We ran DFT (r2SCAN) on the Ca-Sc-Pt compound CaSc₄Pt₅ (#123) and found that its electrons per atom (filled shells, Sc 3d) is 1.8, its band centre from the Fermi level (filled shells, Sc 3d) is -3.10 eV, its electrons per atom (filled shells, Pt 5d) is 9.1 and its band centre from the Fermi level (filled shells, Pt 5d) is -3.64 eV.

When the Sr-Mg-Rh compound SrMgRh (#129) is calculated with DFT (r2SCAN), the bulk modulus is 42 GPa.

We ran MACE-MPA-0 (machine-learned potential) on L12 Fe₃Pt (uniaxial strain ∥ [110]: +1.5%) and found that its energy relative to the unstrained cell is 0.734 meV/atom and its uniaxial stress, positive in tension is 1.002 GPa.

We ran r2SCAN+rVV10 on PdGeSe₃ (#12) and found that its electron mass (at 7° from a) is 1.2 m_e and its electron mass (across that direction) is 0.29 m_e.

We ran r2SCAN+rVV10 on a self-localized electron in Mg₂SnSiAs₄ (#82) (remark: no self-trapped carrier was found) and found that its trapping energy is 0.00 eV.

When AgCuGeSe₃(010) surface (#9) (2 Se termination above CuGe) is calculated with DFT (r2SCAN), the surface energy is 0.34 J/m².

We ran DFT (r2SCAN) on A15 Nb₃Ga and found that its mean energy of a set of vacancies is 1.71 eV.

When Li₂ScInS₄ (lithium scandium indium sulfide) (#10) is calculated with DFT (r2SCAN), the mean Bader basin volume (Li) is 3.8 Å³, the mean Bader basin volume (Sc) is 10.0 Å³, the mean Bader basin volume (In) is 14.5 Å³ and the mean Bader basin volume (S) is 28.8 Å³.

We ran DFT (r2SCAN) on the Sr-In compound Sr₃In₈ (#71) and found that its unscreened plasma energy of free electrons is 3.79 eV, its least unscreened plasma energy over polarisations is 1.68 eV, its lowest plasmon is 10.62 eV, its plasmonic quality −ε1/ε2 at 633 nm is 0.13, its sunlight absorbed by an opaque piece is 42 % and its daylight through a 10 nm film is 21 %.

We ran r2SCAN+rVV10 on C₁₆H₂₄B₂P₂ (#2) and found that its electron mass (at 2° from [111]) is 1.2 m_e, its electron mass (at 16° from [11−1]) is 4.5 m_e and its electron mass (at 21° from [1−10]) is 5.1 m_e.

When the Y-Ti-Al compound Y₃Ti₂Al₉ (#71) is calculated with DFT (r2SCAN), the shear modulus is 60.6 GPa, the Young's modulus is 148 GPa, the Poisson ratio is 0.22, the density is 3.65 g/cm³, the hydrostatic bulk modulus is 86.7 GPa and the universal anisotropy index is 0.31.

When Na₅AuO₂Se (#123) is calculated with DFT (r2SCAN), the gap slope with pressure is -29.3 meV/GPa, the calculated gap slope with log volume is 1.12 eV, the calculated least direct gap slope with log volume is 0.63 eV and the hydrostatic bulk modulus is 38.2 GPa.

We ran PET-OMAD-S (machine-learned potential) on substitutional In on the Al site in La-Zn-Al compound LaZnAl (#129) (1 of 8 replaced) and found that its substitution energy is 0.11 eV.

When the Ti-Ta-In compound Ti₄TaIn (#12) is calculated with r2SCAN+SOC, the magnetic anisotropy constant is 0.45 MJ/m³ and the magnetic anisotropy energy is 0.075 meV per magnetic atom.

When the Fe-Cu-Al compound FeCu₃Al₆ (#156) is calculated with DFT (r2SCAN), the largest spin moment within a sphere is 1.16 μB.

When substitutional Sb on the Ge site in Ag₂HgGeS₄ (#7) (at the allowed chemical potentials that minimize its formation energy) is calculated with r2SCAN with HSE06 band edges (remark: further charges may be stable), the formation energy with Fermi level in mid gap is 0.40 eV.